Computed values

- Al4CO4 (Cc): r²SCAN ρ_calc 2.87 g/cc, energy relative to the most stable decomposition products 21 meV per atom, cohesive energy per atom 6.19 eV per atom
- monoclinic Ir1 Li1 Nd1 O6 Pb1 (P2₁, No. 4): r²SCAN ρ_calc 7.66 g/cc, energy relative to the most stable decomposition products 96 meV per atom
- Al₀.₄₁Si₀.₄₁Ta₀.₁₈O₀.₉₈₂N₀.₆₀₂ glass: a learned potential volumetric mass density 4.063 g/cc, total atom concentration 79.730 atoms/nm³, mean cation coordination number 4.345
- Si₀.₃₈Sr₀.₃₁Mg₀.₂₂La₀.₀₉O₁.₂₈N₀.₀₉₆ glass: a learned potential volumetric mass density 3.756 g/cc, total atom concentration 69.382 atoms/nm³, mean cation coordination number 5.361
- 51.8In₂O₃·30Ga₂O₃·18.2SiO₂ glass: r²SCAN+rVV10 (remark: a learned potential made the glass) density d 5.92 g/cc
- rhombohedral Ga1 In2 Lu2 N5 (R-3m, No. 166): r²SCAN ρ_calc 9.739 g/cc, nearest-neighbor distance averaged over all atoms 2.296 Å, lattice constant a 3.290 Å, unit-cell parameter c 39.25 Å, mean distance between the lutetium site and the 6 closest atoms 2.324 Å
- amorphous Hf62Ti27Zr11 oxide: r²SCAN+rVV10 (remark: a learned potential made the glass) volumetric mass density 7.635 g/cc, Young's modulus E 129.804 GPa, mean cation coordination number 6.251, mean bond distance 2.068 Å, formation energy relative to the pure elements -3.601 eV per atom
- tetragonal In1 Pt1 Si2 (P4/nmm, No. 129): r²SCAN ρ_calc 8.70 g/cc, energy relative to the most stable decomposition products 203 meV per atom, cohesive energy per atom 4.55 eV per atom, density of states at the Fermi level 0.21 per eV per atom
- hexagonal Al1 Ba3 N3 (P6₃/m, No. 176): r²SCAN ρ_calc 4.918 g/cc, nearest-neighbor distance averaged over all atoms 2.198 Å, lattice constant a 8.163 Å, unit-cell parameter c 5.629 Å, mean distance between the aluminum site and the 3 closest atoms 1.842 Å
- VTe2 (P-6m2): r²SCAN+rVV10 ρ_calc 6.52 g/cc
- CuSnAsSe3 (P21/m): r²SCAN ρ_calc 5.72 g/cc
- ScHfCu2 (Fm-3m): r²SCAN ρ_calc 8.66 g/cc, energy relative to the most stable decomposition products 61 meV per atom, cohesive energy per atom 4.71 eV per atom, density of states at the Fermi level 0.81 per eV per atom
- cubic Nb1 Pt3 (Pm-3m, No. 221), uniaxially strained by -1.5% along [001]: r²SCAN ρ_calc 18.01 g/cc, nearest-neighbor distance averaged over all atoms 2.797 Å, minimum first-shell coordination distance d_min of Nb 2.797 Å, longest Nb–neighbour distance in the first coordination sphere 2.826 Å, avg. transverse strain εT 0.588 %
- tetragonal Ni1 Pd2 V1 (P4/mmm, No. 123): r²SCAN ρ_calc 10.07 g/cc, nearest-neighbor distance averaged over all atoms 2.647 Å, lattice constant a 2.678 Å, unit-cell parameter c 7.419 Å, mean distance between the nickel site and the 12 closest atoms 2.654 Å
- Ti3O5 (C2/m): r²SCAN ρ_calc 4.28 g/cc, density of states at the Fermi level 0.253 per eV per atom [measured: density = 4.24 g/cm³ (298 K)]
- trigonal O2 Sc2 Se1 (P-3m1, No. 164): r²SCAN+rVV10 ρ_calc 4.70 g/cc, energy relative to the most stable decomposition products 11 meV per atom, cohesive energy per atom 6.64 eV per atom